We ran HSE06 + spin-orbit coupling on electron transport in La<sub>3</sub>Ta<sub>2</sub>N<sub>5</sub>Se<sub>2</sub> in I4/mmm and found that its S at carrier concentration 1e+18 cm⁻³ and T = 600 K is -451 μV K⁻¹, its S at carrier concentration 1e+19 cm⁻³ and T = 600 K is -254 μV K⁻¹ and its S at carrier concentration 1e+20 cm⁻³ and T = 600 K is -71 μV K⁻¹.

When La<sub>2</sub>MgAu<sub>4</sub>Zn<sub>3</sub> in P-4m2 is calculated with DFT-r2SCAN, the shear modulus G is 16.2 GPa, the tensile modulus is 45.8 GPa, the transverse contraction ratio is 0.41, the crystallographic density D<sub>x</sub> is 10.1 g/cm^3, the bulk modulus under hydrostatic loading is 84.4 GPa and the universal anisotropy index A^U is 1.2.

When the PtCoO<sub>2</sub>(0001)/LaInO<sub>3</sub>(110) interface, lattice match 2 is calculated with r²SCAN+rVV10 (remark: this method failed a lab check: work of separation), the work of separation is 2.66 J/m².

When iridium-193 Mössbauer spectra of Y<sub>2</sub>CoIrAl<sub>4</sub> in Amm2 is calculated with DFT-r2SCAN, the iridium isomer shift referenced to metallic iridium is 1.32 mm/s.

When ZnIn<sub>2</sub>P<sub>2</sub>Te in P-3m1 is calculated with r²SCAN+rVV10, the calculated VBM–CBM gap is 0.4 eV.

When CoAuZn5 in P4/mmm is calculated with DFT-r2SCAN, the D(E<sub>F</sub>) with spin-orbit interaction is 0.35 per eV per atom.

When Ba2OF2 in Ibam is calculated with DFT-r2SCAN, the average volume of barium atoms by Bader partitioning is 27.3 Å^3, the average volume of oxygen atoms by Bader partitioning is 18.8 Å^3 and the average volume of fluorine atoms by Bader partitioning is 18.7 Å^3.

When Ag2AlBTe3Se in P1 is calculated with DFT-r2SCAN, the K<sub>0</sub> is 55 GPa.

When TlCu<sub>2</sub>Br<sub>8</sub> in P-1 is calculated with DFT-HSE06, the largest sphere-integrated Cu moment magnitude is 0.49 μ_B and the largest sphere-integrated Br moment magnitude is 0.13 μ_B.

When LaPt4Au in F-43m is calculated with DFT-r2SCAN, the Im ε<sub>inter</sub> at ħω = 0.5 eV is 37, the Im ε<sub>inter</sub> at ħω = 0.75 eV is 31, the Im ε<sub>inter</sub> at ħω = 1 eV is 35, the Im ε<sub>inter</sub> at ħω = 1.25 eV is 28, the Im ε<sub>inter</sub> at ħω = 1.5 eV is 21 and the Im ε<sub>inter</sub> at ħω = 2 eV is 16.

We ran DFT-HSE06 on a substitutionally disordered alloy of Cu<sub>3</sub>Sb<sub>0.5</sub>As<sub>0.5</sub>S<sub>4</sub> in I-42m and found that its calculated VBM–CBM gap is 0.6 eV.

We ran r²SCAN+rVV10 on LiUI<sub>6</sub> in C2 and found that its effective mass of electrons is 11.00 mₑ.